At the PBE level, LaCuNCl in R3m shows a unit cell volume (hexagonal axes) of 281.3 Å³, a number of formula units Z of 3 and a volume per atom of 23.44 Å³.

At the r²SCAN+U level, FeIn₃O₆ in Ia3̄, no. 206 shows a cell volume of 996.0 Å³ and a number of atoms in the cell of 80.

At the r²SCAN+rVV10 level, Rb2SnTe3 in C2/m shows a unit-cell volume of 1044 Å³, a number of atoms in the cell of 24 and a volume per atom of 43.48 Å³.

According to PBEsol, YBi3Mo4N12 in C2 has a volume of the conventional unit cell of 616.6 Å³ and a number of atoms in the cell of 40.